DFT results

## L12 Sc3In, (111)-oriented surface, Sc3In-terminated, with Sc3In beneath
r2SCAN meta-GGA results
surface energy γ: 1.18 J/m2

## HfH2 (101) on a ThOSe (001) substrate
r2SCAN+rVV10 results
minimum distance across the interface d_min: 2.71 Å
dipole potential step across the interface: -0.90 eV